Y$_{2}$AuZn (110) surface [Fm-3m], 7.5 Å slab by PBEsol => electron work function 3.52 eV
Fe2CoRh [Pmma], (111) surface by r²SCAN => electron work function 4.46 eV
TiBe [Pm-3m], (221) surface by r²SCAN => electron work function 4.03 eV
florenskyite (TiFeP), (001) face, Fe termination above P by r²SCAN => electron work function 4.15 eV
ScSn (010) surface [Cmcm] by r²SCAN => electron work function 3.32 eV
SrIr2As2 [I4/mmm], (105) surface by r²SCAN => electron work function 3.28 eV
Ga2Al3 [R-3m], (10-14) surface by r²SCAN => electron work function 4.18 eV
Ti$_{3}$Se$_{3}$S (30-31) surface [P6$_{3}$/m] by r²SCAN => electron work function 4.40 eV
ordered TaSe$_{1.5}$S$_{0.5}$ (0001) surface [P-6m2], Se termination above Ta, Se and S by r²SCAN+rVV10 => electron work function 5.52 eV
Sc$_{6}$Ga$_{2}$O (100) surface [Fm-3m], Sc$_{4}$O termination above Sc$_{2}$Ga$_{2}$ by r²SCAN => electron work function 3.36 eV
Sm$_{3}$Ru (100) surface [Pnma], 2 Sm termination above Ru by r²SCAN => electron work function 2.71 eV
PrRe$_{4}$Si$_{2}$ (010) surface [Cmmm], Pr termination above Si by r²SCAN => electron work function 2.76 eV
Cu$_{2}$ZnO$_{4}$ (311) surface [Fd-3m], 3 O termination above O by r²SCAN => electron work function 6.62 eV
PdBe5 [F-43m], (110) surface, ending in half a plane of Be over PdBe3 by r²SCAN => electron work function 4.49 eV
Ta$_{4}$NbRe$_{3}$ (104) surface [P4/mmm] by PBEsol => electron work function 4.76 eV
Fe3Co5 [Cmmm], (112) surface by r²SCAN => electron work function 4.36 eV
BaFeRhAs2 [I-4m2], (100) surface, 6.0 Å film by HSE06 (remark: doubtful) => electron work function 3.36 eV
Nb$_{5}$Pd$_{4}$P$_{4}$ (110) surface [I4/m], a half layer of Pd termination above Pd by r²SCAN => electron work function 4.10 eV
MnGaAl (101) surface [P4$_{2}$/mmc], a half layer of Mn termination above 2 Al by r²SCAN => electron work function 4.16 eV
L10 MnGa [P4/mmm], (110) surface by r²SCAN => electron work function 4.44 eV
La3ZnO [Imma], (011) surface, ending in O over La by r²SCAN+rVV10 => electron work function 3.12 eV
Zr2WSi2 [P4/mbm], (211) surface by r²SCAN => electron work function 4.14 eV
LaCo$_{4}$B (11-20) surface [P6/mmm] by r²SCAN => electron work function 3.67 eV
Sr4Ca5 [I4/mmm], (101) surface, ending in SrCa2 over Sr2Ca by r²SCAN => electron work function 2.64 eV